According to r2SCAN, La$_{6}$ZnGa$_{5}$ in Immm has an interband ε2 (3 eV) of 10 and an interband ε2 (5 eV) of 7.2.